Computed values

Ga1 N2 Sc1 (Pmc21, No. 26) was studied in PBEsol, where its unit-cell volume equals 101.2 Å³, its number of formula units Z equals 2 and its volume per atom equals 12.65 Å³.
C3 Si1 (P3m1, No. 156) was studied in rVV10, where its unit-cell volume equals 33.25 Å³ and its number of atoms in the cell equals 4.
Within r²SCAN, Ga1 Nd2 Os2 (Immm, No. 71) is found to have a unit-cell volume of 219.6 Å³ and a number of formula units Z of 2.
Within MACE-MPA-0+D3(BJ) (machine-learned potential), ordered HfS1.25Se0.75 (Cm, No. 8) is found to have a unit-cell volume (24 atoms) of 538.4 Å³.
Within r2SCAN+rVV10, I6 Na2 Tc1 (C2/m, No. 12) is found to have a unit-cell volume of 651.2 Å³, a number of formula units Z of 2 and a volume per atom of 36.18 Å³.
Bi6 O12 Zr1 (R-3, No. 148) was studied in r²SCAN, where its unit-cell volume (hexagonal axes) equals 872.1 Å³ and its number of formula units Z equals 3.
Al4 Mg1 O8 Zn1 (F-43m, No. 216) was studied in PBE, where its unit-cell volume equals 545.7 Å³ and its number of atoms in the cell equals 56.
Within BLYP, K1 La1 O6 Ti2 (Fm-3m, No. 225) is found to have a unit-cell volume of 501.7 Å³ and a number of formula units Z of 4.
As2 Cd1 P2 Sn2 Zn1 (C2, No. 5) was studied in PET-MAD-S 1.6+D3(BJ) (machine-learned potential), where its unit-cell volume equals 399.5 Å³ and its number of formula units Z equals 2.
Within PBEsol, MgZnSe2 (Pmn21) is found to have a unit-cell volume of 194.0 Å³, a number of formula units Z of 2 and a volume per atom of 24.25 Å³.
Within optPBE-vdW, Bi3 Sb1 Se3 Te3 (R3m, No. 160) is found to have a unit-cell volume (hexagonal axes, 30 atoms) of 984.4 Å³ and a volume per atom of 32.81 Å³.
Bi1 Ge1 Se2 Y4 (Cmmm, No. 65) was studied in r²SCAN, where its unit-cell volume (Z = 2) equals 421.1 Å³.
Bi1 Ca3 Te2 (P-3m1, No. 164) was studied in r2SCAN+rVV10, where its unit-cell volume equals 195.5 Å³ and its number of formula units Z equals 1.
In1 Mg2 Rh3 (P4/mmm, No. 123) was studied in HSE12, where its unit-cell volume equals 90.90 Å³, its number of atoms in the cell equals 6 and its volume per atom equals 15.15 Å³.
Fe1 La3 Sb1 (P4mm, No. 99) was studied in HSEsol, where its unit-cell volume (5 atoms) equals 138.7 Å³ and its volume per atom equals 27.74 Å³.
strontium zinc oxide (SrZnO2) (R-3m, No. 166) was studied in r²SCAN, where its unit-cell volume (hexagonal axes, 12 atoms) equals 226.7 Å³ and its volume per atom equals 18.89 Å³.
Within TPSS, platinum (Pt) is found to have a unit-cell volume of 61.36 Å³ and a number of atoms in the cell of 4.
Ni1 P1 Sc1 (F-43m, No. 216) was studied in r²SCAN, where its unit-cell volume equals 180.4 Å³ and its number of atoms in the cell equals 12.
Within PBEsol, NbReSi (P-62m) is found to have a unit-cell volume of 131.9 Å³ and a number of atoms in the cell of 9.
Cu2 Mn1 S3 Se1 Si1 (Cm, No. 8) was studied in HSE06, where its unit-cell volume (16 atoms) equals 312.2 Å³.
Within SCAN, Au1 Li1 Tl1 Y1 (F-43m, No. 216) is found to have a unit-cell volume of 315.5 Å³, a number of formula units Z of 4 and a volume per atom of 19.72 Å³.
Within LDA, Be1 C2 V2 (P63/mmc, No. 194) is found to have a unit-cell volume (Z = 2) of 80.30 Å³ and a volume per atom of 8.030 Å³.
Within HISS, In1 Sn4 Sr1 (C2/m, No. 12) is found to have a unit-cell volume of 351.3 Å³, a number of atoms in the cell of 12 and a volume per atom of 29.27 Å³.
O6 Pb1 Ru1 Te1 (P312, No. 149) was studied in MACE-MPA-0 (machine-learned potential), where its unit-cell volume (9 atoms) equals 134.4 Å³.